First-principles data

Na3Ca3AlP4 (sodium calcium aluminum phosphide) (space group P6_3mc)
functional: r²SCAN
r.m.s. amplitude of thermal vibration of Na along the c-axis at T = 298 K: 0.163 Å
Na RMS displacement ⊥ c at 298 K: 0.139 Å
r.m.s. amplitude of thermal vibration of Ca along the c-axis at T = 298 K: 0.099 Å
Ca RMS displacement ⊥ c at 298 K: 0.112 Å
r.m.s. amplitude of thermal vibration of Al along the c-axis at T = 298 K: 0.092 Å
Al RMS displacement ⊥ c at 298 K: 0.086 Å

CaZn(TeO3)2 (space group C2/c)
functional: r²SCAN+rVV10
u_rms(Ca) along a at 298 K: 0.121 Å
u_rms(Ca) along b at 298 K: 0.136 Å
r.m.s. amplitude of thermal vibration of Ca along the c-axis at T = 298 K: 0.101 Å
u_rms(Zn) along a at 298 K: 0.135 Å
u_rms(Zn) along b at 298 K: 0.142 Å
r.m.s. amplitude of thermal vibration of Zn along the c-axis at T = 298 K: 0.103 Å

Cr2ZrS4 (space group C2/m)
functional: r²SCAN
u_rms(Cr) along a at 298 K: 0.078 Å
u_rms(Cr) along b at 298 K: 0.079 Å
r.m.s. amplitude of thermal vibration of Cr along the c-axis at T = 298 K: 0.077 Å
u_rms(Zr) along a at 298 K: 0.070 Å
u_rms(Zr) along b at 298 K: 0.079 Å
r.m.s. amplitude of thermal vibration of Zr along the c-axis at T = 298 K: 0.081 Å

strontium sulfate (SrSO4) (space group P2_1/c)
functional: r²SCAN
u_rms(O) along a at 298 K: 0.107 Å
u_rms(O) along b at 298 K: 0.114 Å
r.m.s. amplitude of thermal vibration of O along the c-axis at T = 298 K: 0.108 Å

Ca2MgSn3Te6 (calcium magnesium tin telluride) (space group C2/m)
functional: r²SCAN+rVV10
u_rms(Ca) along a at 298 K: 0.116 Å
u_rms(Ca) along b at 298 K: 0.108 Å
r.m.s. amplitude of thermal vibration of Ca along the c-axis at T = 298 K: 0.110 Å
u_rms(Mg) along a at 298 K: 0.132 Å
u_rms(Mg) along b at 298 K: 0.156 Å
r.m.s. amplitude of thermal vibration of Mg along the c-axis at T = 298 K: 0.161 Å

Ca3In2P4 (calcium indium phosphide) (space group Pnnm)
functional: r²SCAN
u_rms(P) along a at 298 K: 0.106 Å
u_rms(P) along b at 298 K: 0.087 Å
r.m.s. amplitude of thermal vibration of P along the c-axis at T = 298 K: 0.083 Å

MgO (space group P63/mmc)
functional: r²SCAN
r.m.s. amplitude of thermal vibration of Mg along the c-axis at T = 298 K: 0.064 Å
Mg RMS displacement ⊥ c at 298 K: 0.064 Å
r.m.s. amplitude of thermal vibration of O along the c-axis at T = 298 K: 0.063 Å
O RMS displacement ⊥ c at 298 K: 0.064 Å

Sc2(HPO3)3 (space group P6_3/m)
functional: r²SCAN
r.m.s. amplitude of thermal vibration of Sc along the c-axis at T = 298 K: 0.076 Å
Sc RMS displacement ⊥ c at 298 K: 0.128 Å
r.m.s. amplitude of thermal vibration of H along the c-axis at T = 298 K: 0.196 Å
H RMS displacement ⊥ c at 298 K: 0.187 Å
r.m.s. amplitude of thermal vibration of P along the c-axis at T = 298 K: 0.100 Å
P RMS displacement ⊥ c at 298 K: 0.114 Å

YAuSn (space group P63mc)
functional: r²SCAN
r.m.s. amplitude of thermal vibration of Y along the c-axis at T = 298 K: 0.083 Å
Y RMS displacement ⊥ c at 298 K: 0.085 Å
r.m.s. amplitude of thermal vibration of Au along the c-axis at T = 298 K: 0.109 Å
Au RMS displacement ⊥ c at 298 K: 0.090 Å
r.m.s. amplitude of thermal vibration of Sn along the c-axis at T = 298 K: 0.083 Å
Sn RMS displacement ⊥ c at 298 K: 0.080 Å

NH4CsF2 (space group Pnma)
functional: r²SCAN
u_rms(Cs) along a at 298 K: 0.175 Å
u_rms(Cs) along b at 298 K: 0.149 Å
r.m.s. amplitude of thermal vibration of Cs along the c-axis at T = 298 K: 0.179 Å
u_rms(N) along a at 298 K: 0.173 Å
u_rms(N) along b at 298 K: 0.164 Å
r.m.s. amplitude of thermal vibration of N along the c-axis at T = 298 K: 0.174 Å

GaV2O5 (gallium vanadium oxide) (space group C2/c)
functional: r²SCAN+U
u_rms(O) along a at 298 K: 0.080 Å
u_rms(O) along b at 298 K: 0.085 Å
r.m.s. amplitude of thermal vibration of O along the c-axis at T = 298 K: 0.100 Å

K2CuCl3 (space group Pnma)
functional: r²SCAN+rVV10
u_rms(Cl) along a at 298 K: 0.135 Å
u_rms(Cl) along b at 298 K: 0.143 Å
r.m.s. amplitude of thermal vibration of Cl along the c-axis at T = 298 K: 0.136 Å

cesium tetrachlorozincate (Cs2ZnCl4) (space group Pnma)
functional: r²SCAN+rVV10
u_rms(Cl) along a at 298 K: 0.175 Å
u_rms(Cl) along b at 298 K: 0.196 Å
r.m.s. amplitude of thermal vibration of Cl along the c-axis at T = 298 K: 0.207 Å

scandium(III) selenide (Sc2Se3) (space group C2/m)
functional: r²SCAN
u_rms(Sc) along a at 298 K: 0.091 Å
u_rms(Sc) along b at 298 K: 0.089 Å
r.m.s. amplitude of thermal vibration of Sc along the c-axis at T = 298 K: 0.097 Å
u_rms(Se) along a at 298 K: 0.088 Å
u_rms(Se) along b at 298 K: 0.088 Å
r.m.s. amplitude of thermal vibration of Se along the c-axis at T = 298 K: 0.089 Å

Ca3BCNCl2 (space group Pnma)
functional: r²SCAN
u_rms(Cl) along a at 298 K: 0.107 Å
u_rms(Cl) along b at 298 K: 0.114 Å
r.m.s. amplitude of thermal vibration of Cl along the c-axis at T = 298 K: 0.103 Å

Mn3GeC (space group I4/mcm)
functional: r²SCAN
r.m.s. amplitude of thermal vibration of Mn along the c-axis at T = 298 K: 0.066 Å
Mn RMS displacement ⊥ c at 298 K: 0.067 Å
r.m.s. amplitude of thermal vibration of Ge along the c-axis at T = 298 K: 0.065 Å
Ge RMS displacement ⊥ c at 298 K: 0.076 Å
r.m.s. amplitude of thermal vibration of C along the c-axis at T = 298 K: 0.073 Å
C RMS displacement ⊥ c at 298 K: 0.067 Å

ScFe4P2 (scandium iron phosphide) (space group P4_2/mnm)
functional: r²SCAN
r.m.s. amplitude of thermal vibration of Sc along the c-axis at T = 298 K: 0.075 Å
Sc RMS displacement ⊥ c at 298 K: 0.083 Å
r.m.s. amplitude of thermal vibration of Fe along the c-axis at T = 298 K: 0.094 Å
Fe RMS displacement ⊥ c at 298 K: 0.077 Å
r.m.s. amplitude of thermal vibration of P along the c-axis at T = 298 K: 0.067 Å
P RMS displacement ⊥ c at 298 K: 0.088 Å

Ag2Mn2GeS6 (space group C2/m)
functional: r²SCAN
u_rms(Ge) along a at 298 K: 0.105 Å
u_rms(Ge) along b at 298 K: 0.085 Å
r.m.s. amplitude of thermal vibration of Ge along the c-axis at T = 298 K: 0.106 Å
u_rms(S) along a at 298 K: 0.100 Å
u_rms(S) along b at 298 K: 0.093 Å
r.m.s. amplitude of thermal vibration of S along the c-axis at T = 298 K: 0.102 Å

HfF4 (space group P21/c)
functional: r²SCAN
u_rms(Hf) along a at 298 K: 0.060 Å
u_rms(Hf) along b at 298 K: 0.059 Å
r.m.s. amplitude of thermal vibration of Hf along the c-axis at T = 298 K: 0.057 Å
u_rms(F) along a at 298 K: 0.095 Å
u_rms(F) along b at 298 K: 0.094 Å
r.m.s. amplitude of thermal vibration of F along the c-axis at T = 298 K: 0.090 Å

RbCr3O8 (rubidium chromium oxide) (space group C2/m)
functional: r²SCAN+U
u_rms(O) along a at 298 K: 0.129 Å
u_rms(O) along b at 298 K: 0.121 Å
r.m.s. amplitude of thermal vibration of O along the c-axis at T = 298 K: 0.129 Å

chromium antimony triselenide (CrSbSe3) (space group Pnma)
functional: r²SCAN+rVV10
u_rms(Se) along a at 298 K: 0.109 Å
u_rms(Se) along b at 298 K: 0.089 Å
r.m.s. amplitude of thermal vibration of Se along the c-axis at T = 298 K: 0.099 Å

BaMnSe2 (barium manganese selenide) (space group P2_1/c)
functional: r²SCAN+rVV10
u_rms(Se) along a at 298 K: 0.113 Å
u_rms(Se) along b at 298 K: 0.106 Å
r.m.s. amplitude of thermal vibration of Se along the c-axis at T = 298 K: 0.127 Å

low-temperature libethenite (copper hydroxyphosphate)
functional: r²SCAN
u_rms(P) along a at 298 K: 0.078 Å
u_rms(P) along b at 298 K: 0.082 Å
r.m.s. amplitude of thermal vibration of P along the c-axis at T = 298 K: 0.074 Å
u_rms(O) along a at 298 K: 0.109 Å
u_rms(O) along b at 298 K: 0.108 Å
r.m.s. amplitude of thermal vibration of O along the c-axis at T = 298 K: 0.102 Å

BaGdF5 (space group C2/c)
functional: r²SCAN
u_rms(F) along a at 298 K: 0.110 Å
u_rms(F) along b at 298 K: 0.114 Å
r.m.s. amplitude of thermal vibration of F along the c-axis at T = 298 K: 0.121 Å